Computed values

compound; space group; method; unit cell volume (16 atoms) [Å³]
Cu3Ta; Fm-3m, #225; r2SCAN+SOC; 208.1